Calculated properties

1. tetragonal TiNb₂O₃ (P4/mmm): r2SCAN unit-cell volume (6 atoms) 72.30 Å³, volume per atom 12.05 Å³
2. orthorhombic BiAsS₂I₂ (Pmc2₁): PBE+D3(BJ) volume of the conventional unit cell (12 atoms) 340.2 Å³
3. tetragonal YCo₂Si₂ (I4/mmm): PBEsol unit cell volume 142.7 Å³, number of atoms in the cell 10
4. orthorhombic CN (Pnnm): PET-MAD-S 1.6+D3(BJ) (machine-learned potential) unit cell volume (8 atoms) 49.08 Å³
5. InGa6TcSi8O28 (P1): r2SCAN cell volume 485.8 Å³, number of formula units Z 1
6. tetragonal RhCu₂ (I4/mmm): PBE volume of the conventional unit cell (6 atoms) 76.84 Å³
7. orthorhombic LuHS₂ (Cmc2₁): r²SCAN+rVV10 cell volume (16 atoms) 347.2 Å³
8. rhombohedral Y₂Fe₉Al₈ (R-3m): r2SCAN unit cell volume (hexagonal axes) 832.2 Å³, number of formula units Z 3
9. monoclinic TlBaPuCl₆ (Cc): r²SCAN+U cell volume V 1074 Å³, number of formula units Z 4
10. tetragonal CaPt₂Al (P4/mmm): PBEsol unit-cell volume 66.99 Å³, number of atoms in the cell 4
11. MgZnSe2 (P3m1): LDA volume of the unit cell (8 atoms) 192.1 Å³
12. rhombohedral FeCo₃Ni (R3m): MEAM (force field) cell volume V (hexagonal axes, Z = 3) 167.9 Å³
13. monoclinic Cu₂CdSiSSe₃ (Cm): r2SCAN unit cell volume (16 atoms) 344.6 Å³
14. t-ZrO₂: PW91 cell volume V 69.06 Å³, number of atoms in the cell 6
15. tetragonal CeNi₂Ge₂ (I4/mmm): PBEsol volume of the unit cell (Z = 2) 160.8 Å³, volume per atom 16.08 Å³
16. tetragonal CoGa₃ (P4₂/mnm): PET-OMat-S (machine-learned potential) unit cell volume (Z = 4) 255.5 Å³, volume per atom 15.97 Å³
17. orthorhombic GaAlPSb (Pmm2): BLYP unit-cell volume 107.2 Å³, number of formula units Z 1
18. Sr2Au (P-3m1): MS0 volume of the conventional unit cell 129.0 Å³, number of formula units Z 1, volume per atom 43.01 Å³
19. rhombohedral Cs₂SiCl₃I₃ (R3m): PBEsol cell volume V (hexagonal axes) 991.0 Å³, number of formula units Z 3
20. HfVMnOs (F-43m): PBE+rVV10L conventional cell volume (Z = 4) 233.6 Å³, volume per atom 14.60 Å³
21. moncheite (PtTe₂): HSEsol conventional cell volume (Z = 1) 72.51 Å³, volume per atom 24.17 Å³
22. orthorhombic CsK₂Br₃ (Immm): PET-OMat-S (machine-learned potential) cell volume V 506.7 Å³, number of atoms in the cell 12
23. triclinic CdMo₃S₄ (P1): r2SCAN unit cell volume 301.4 Å³, number of formula units Z 2
24. monoclinic Ag₄CoS₃ (Pc): r²SCAN+rVV10 unit-cell volume (Z = 8) 1140 Å³
25. β-PbO₂ (P4₂/mnm): r²SCAN+rVV10 unit-cell volume 83.76 Å³, number of atoms in the cell 6, volume per atom 13.96 Å³
26. orthorhombic CaAg₂Sn₂ (Fmmm): r2SCAN conventional cell volume 490.6 Å³, number of formula units Z 4
27. monoclinic Cu₂SnSTeSe (P2₁): r2SCAN unit cell volume 286.1 Å³, number of formula units Z 2
28. triclinic ZrCl₃ (P-1): r²SCAN+rVV10 unit cell volume 382.7 Å³, number of atoms in the cell 16, volume per atom 23.92 Å³
29. tetragonal Sr₂TiVO₆ (P4/mmm): PBEsol cell volume (Z = 1) 114.5 Å³
30. KHf3N4 (P63/mmc): r²SCAN+rVV10 conventional cell volume (Z = 4) 423.0 Å³
31. orthorhombic In₄Se₃ (Pnnm): r2SCAN volume of the conventional unit cell (Z = 4) 801.1 Å³
32. orthorhombic SiSe₂ (Ibam): r2SCAN unit cell volume (Z = 4) 367.0 Å³